Simulation summary

We ran r²SCAN on orthorhombic AuFe₂Sc₆ in Immm and found that its log moment slope with log volume is 1.24 and its hydrostatic bulk modulus is 74.1 GPa. We ran r²SCAN on orthorhombic Al₆FeRu₅ in Immm and found that its log moment slope with log volume is 0.62 and its hydrostatic bulk modulus is 200 GPa. When monoclinic NiPt₅ in C2/m is calculated with r²SCAN, the log moment slope with log volume is 1.48 and the hydrostatic bulk modulus is 247 GPa. We ran r²SCAN on orthorhombic FeIr₂ in Cmcm and found that its log moment slope with log volume is 0.87 and its hydrostatic bulk modulus is 281 GPa.